formula, space group, theory, density of states within about 0.4 eV of the Fermi level [states/eV per atom]
SbSe2, Pa-3, LDA, 0.828